Computed values

Task: estimate the DFT-r2SCAN result for BaCuScSeS2 [Cmcm].
Answer: elastic constant C11 129 GPa, elastic constant C12 41.2 GPa, elastic constant C13 22.9 GPa, elastic constant C22 92.3 GPa, elastic constant C23 26.9 GPa and elastic constant C33 118 GPa

Q: What does r2SCAN+rVV10 give for GeSbTe [Pnna]?
A: The elastic constant C11 is 53.1 GPa, the elastic constant C12 is 30.6 GPa, the elastic constant C13 is 16.3 GPa, the elastic constant C22 is 54.0 GPa, the elastic constant C23 is 12.3 GPa and the elastic constant C33 is 24.2 GPa.